Calculated properties

Compound; Symmetry; System; Functional; Remark; Result
baghdadite (Ca3ZrSi2O9); -; Vac(Ca), site 4e at 0.36 0.08 0.39; r2SCAN with HSE06 band edges; -; "transition level above valence band (+4/+3) 0.04 eV; transition level below conduction band (+4/+3) 6.29 eV; transition level above valence band (+3/+2) 0.07 eV; transition level below conduction band (+3/+2) 6.26 eV; transition level above valence band (+2/+1) 1.03 eV; transition level below conduction band (+2/+1) 5.30 eV"
SbO2F; Cc, no. 9; S(F); DD-RSH-CAM; further charges may be stable; "transition level above valence band (+3/+1) 2.56 eV; transition level below conduction band (+3/+1) 2.38 eV; transition level above valence band (+1/0) 3.70 eV; transition level above valence band (0/-1) 3.88 eV; transition level below conduction band (0/-1) 1.06 eV"
cotunnite hafnium oxide; Pnma, no. 62; Vac(Hf); HSE06 hybrid DFT; -; "transition level above valence band (-2/-4) 2.07 eV; transition level below conduction band (-2/-4) 2.91 eV"
calcium pyroantimonate (Ca2Sb2O7); Imma, no. 74; Li(Ca), site 4a at 0 0 0; DD-RSH-CAM; further charges may be stable; "transition level above valence band (0/-1) 2.23 eV; transition level below conduction band (0/-1) 3.20 eV"
K3Au3Sb2; R-3m, no. 166; O(Sb); HSE06 hybrid DFT; further charges may be stable; "transition level above valence band (+1/-1) 1.08 eV; transition level below conduction band (+1/-1) 0.31 eV"
Al25Hf12.5O62.5 glass; -; Ga(Al), mean over sites; HSE06 hybrid DFT; "this method failed its lab check; a learned potential made the glass"; "transition level above valence band (0/-1) 5.32 eV; transition level below conduction band (0/-1) 0.41 eV; transition level above valence band (-1/-2) 4.56 eV; transition level below conduction band (-1/-2) 1.17 eV; transition level above valence band (0/-2) 4.94 eV; transition level below conduction band (0/-2) 0.79 eV"
CdGa4Sb4Se; R3m; Se on Sb's site, site 3a at 0 0 0.95; HSE06 hybrid DFT; -; "transition level above valence band (+1/0) 0.80 eV; transition level below conduction band (+1/0) 0.00 eV"
CdCON2H4Cl2; P-1, no. 2; F(O); HSE06 hybrid DFT; -; "transition level above valence band (+1/-1) 3.20 eV; transition level below conduction band (+1/-1) 2.06 eV"